First-principles data

(110) orthorhombic CrCoB surface (Fmmm), 5.3 Å thick layer
functional: r²SCAN
remark: doubtful: differences from other cells or methods may come from unequal k-meshes, smearings or other settings
maximum spin magnetic moment on a single atom: 2.896 μ_B

hexagonal La3MnGaS7 (P63)
functional: PBEsol+SOC
remark: not the ground state
maximum spin magnetic moment on a single atom: 4.191 μ_B
largest absolute orbital contribution to an atom's magnetic moment: 0.006 μ_B

(11-20) trigonal RbNiInCl6 surface (P312), 9.5 Å thick layer
functional: PBEsol
maximum spin magnetic moment on a single atom: 1.460 μ_B

monoclinic CoFCl (P21/m)
functional: rVV10
maximum spin magnetic moment on a single atom: 2.551 μ_B

tetragonal Ce2Pt4ZnSn3 (P-4m2), under biaxial strain of -2.25% in the (110) plane
functional: PBEsol
maximum spin magnetic moment on a single atom: 0.695 μ_B
strain energy per atom: 2.521 meV atom⁻¹
⟨σ∥⟩ (tension positive): -0.537 GPa
density of states within about 0.2 eV of the Fermi energy: 2.136 states/eV per atom
degree of spin polarisation around EF: 67.14 %

rhombohedral FeScF6 (R-3), with the lattice vectors of FeAuF6
functional: r2SCANh
maximum spin magnetic moment on a single atom: 4.266 μ_B